Calculated properties

Task: estimate the r2SCAN meta-GGA result for monoclinic ZnGa17N18 (#8).
Answer: conventional cell volume 1642 Å³, number of formula units Z 4 and volume per atom 11.40 Å³

Task: estimate the r2SCAN meta-GGA result for monoclinic Al34(NH)4(NH2)N31 (#8).
Answer: cell volume V (Z = 2) 1514 Å³

Task: estimate the GGA-PBE result for monoclinic HfTi2N3 (#10).
Answer: unit-cell volume 124.6 Å³ and number of atoms in the cell 12

Task: estimate the r2SCAN+rVV10 result for monoclinic Y6SnTe3Se2 (#12).
Answer: unit cell volume (24 atoms) 658.1 Å³

Task: estimate the r2SCAN+D3(BJ) result for orthorhombic PtNO2F6 (#65).
Answer: conventional cell volume (20 atoms) 249.0 Å³

Task: estimate the r2SCAN meta-GGA result for tetragonal Ni4BP (#123).
Answer: volume of the conventional unit cell (Z = 1) 63.01 Å³ and volume per atom 10.50 Å³

Task: estimate the EAM (force field) result for tetragonal Ag4Ni5 (#139).
Answer: conventional cell volume 251.8 Å³ and number of atoms in the cell 18

Task: estimate the r2SCAN meta-GGA result for BaThS3 (Cmcm).
Answer: unit cell volume 580.6 Å³ and number of formula units Z 4

Task: estimate the r2SCAN meta-GGA result for tetragonal Y4PtAg3 (#123).
Answer: volume of the conventional unit cell 184.8 Å³, number of formula units Z 1 and volume per atom 23.10 Å³

Q: What does HSE06 hybrid DFT give for monoclinic LiAg3Ge2O6 (#4)?
A: The conventional cell volume (24 atoms) is 328.4 Å³.

Task: estimate the GGA-PBEsol result for orthorhombic WMo (#65).
Answer: volume of the conventional unit cell (4 atoms) 62.04 Å³

Q: What does r2SCAN meta-GGA give for cubic Li2Pt3B (#212)?
A: The unit-cell volume is 313.0 Å³ and the number of formula units Z is 4.